crystal & symmetry & method & remark & net magnetic moment per formula unit [μB] \\
\hline
Cs$_{2}$IIn$_{2}$Sb$_{2}$ & Immm & r²SCAN+rVV10 & - & 0.00 \\
CrSBr & F-43m & r²SCAN & - & 3.0 \\
Bi$_{2}$Ge$_{2}$Se$_{5}$ & P$\bar{3}$m1 & r²SCAN+rVV10 & - & 0.00 \\
DyNiOsSi2 & P4/nmm & r²SCAN & 4f moments left out & 0.00 \\
CoLuMnSi$_{2}$ & I$\bar{4}$m2 & GGA-PBEsol & - & 1.17 \\
CoH (cobalt monohydride) & P6$_{3}$/mmc & r²SCAN & - & 1.51 \\
NbRu$_{6}$V$_{5}$ & Cmmm & r²SCAN & - & 4.86 \\
GaNTi$_{3}$ & Cmcm & r²SCAN & - & 0.00 \\
PtSnY & P6$_{3}$mc & r²SCAN & - & 0.00 \\
Cr$_{2}$Ni$_{9}$Sb & P4/mmm & r²SCAN & - & 5.02 \\
MnO$_{4}$Sn$_{2}$ & Fd$\bar{3}$m & r²SCAN & another spin order may be lower & 4.58 \\
Ca3Al2O6 & I4/mmm & r²SCAN & - & 0.00 \\